| Formula | Space group | Method | Polarization anisotropy of the absorption onset [eV] | ε∞ (IPA) | Photovoltaic efficiency limit for an absorber thickness of 500 nm [%] | Absorption coefficient at 589 nm [per μm] |
|---|---|---|---|---|---|---|
| In₂Te₃Se₂ | Cm, monoclinic | r2SCAN+rVV10 with independent particles and HSE06's gap | 0.18 | 10.75 | 20.0 | 4.11 |